First-principles data

We ran r2SCAN shifted to the HSE06 gap + spin-orbit coupling on O4 Pb1 Y2 (space group Fd-3m, cubic) and found that its refractive index at long wavelengths is 2.10, its electronic permittivity is 4.40, its refractive index at 589 nm is 2.18, its Abbe number is 16, its onset of direct absorption at 1 per μm is 3.71 eV and its computed onset above band gap is 0.18 eV.

We ran r2SCAN shifted to the HSE06 gap on ZnCN2 (space group R-3m) and found that its refractive index at long wavelengths is 2.11, its electronic permittivity is 4.43, its refractive index at 589 nm is 2.16, its birefringence at long wavelengths is 0.811, its birefringence at 589 nm is 0.886 and its Abbe number is 28.

We ran r2SCAN+rVV10 shifted to the HSE06 gap on Cd1 Na3 Sb1 Se4 (space group P21/c, monoclinic) and found that its refractive index at long wavelengths is 2.47, its electronic permittivity is 6.10, its refractive index at 589 nm is 2.72, its birefringence at long wavelengths is 0.208, its birefringence at 589 nm is 0.310 and its Abbe number is 6.1.

When Ag1 S1 Sc1 Se1 (space group R3m, rhombohedral) is calculated with r2SCAN shifted to the HSE06 gap, the refractive index at long wavelengths is 2.71, the electronic permittivity is 7.32, the refractive index at 589 nm is 3.02, the birefringence at long wavelengths is 0.054, the birefringence at 589 nm is 0.024 and the onset of direct absorption at 1 per μm is 2.76 eV.